| Crystal | Functional | Remark | Result |
|---|---|---|---|
| amorphous 66SiO2–28GeO2–6CaO (mol%) | r²SCAN with HSE06's shift | a learned potential made the glass | calculated band gap energy by the Tauc method 5.870 eV; index of refraction at 633 nm 1.519 |
| a-Si0.67Ca0.19Al0.14O0.63N0.74 | r²SCAN with HSE06's shift | a learned potential made the glass | calculated band gap energy by the Tauc method 5.117 eV; index of refraction at 633 nm 1.840 |
| a-Sb22As20S32Se26 | r²SCAN with HSE06's shift | a learned potential made the glass; this method failed a lab check: Tauc gap, between like materials | calculated band gap energy by the Tauc method 1.598 eV |
| amorphous 44.8ZrO2–40.2HfO2–14.9Al2O3 (mol%) | r²SCAN with HSE06's shift | a learned potential made the glass | calculated band gap energy by the Tauc method 5.296 eV; index of refraction at 633 nm 2.048 |
| amorphous Si29Ga8Te63 | r²SCAN with HSE06's shift | a learned potential made the glass; this method failed a lab check: Tauc gap, between like materials | calculated band gap energy by the Tauc method 1.223 eV |
| amorphous 50.3SiO2–19.5Al2O3–23.9TiO2–6.3B2O3 (mol%) | r²SCAN with HSE06's shift | a learned potential made the glass | calculated band gap energy by the Tauc method 4.46 eV; index of refraction at 633 nm 1.675 |
| a-As19Si18Sb5Se58 | r²SCAN with HSE06's shift | a learned potential made the glass; this method failed a lab check: Tauc gap, between like materials | calculated band gap energy by the Tauc method 1.889 eV |
| amorphous Al64Mg36 oxide | r²SCAN with HSE06's shift | a learned potential made the glass | calculated band gap energy by the Tauc method 4.996 eV; index of refraction at 633 nm 1.654 |
| amorphous 62.6Al2O3–37.4TiO2 (mol%) | r²SCAN with HSE06's shift | a learned potential made the glass | calculated band gap energy by the Tauc method 4.420 eV; index of refraction at 633 nm 1.870 |
| amorphous Nb53Ta47 oxide | r²SCAN with HSE06's shift | a learned potential made the glass | calculated band gap energy by the Tauc method 4.167 eV; index of refraction at 633 nm 2.121 |
| a-Al0.5Si0.5O0.912N0.559 | r²SCAN with HSE06's shift | a learned potential made the glass | calculated band gap energy by the Tauc method 5.01 eV; index of refraction at 633 nm 1.776 |
| amorphous Si54Sr40Al6 oxide | r²SCAN with HSE06's shift | a learned potential made the glass | calculated band gap energy by the Tauc method 6.170 eV; index of refraction at 633 nm 1.627 |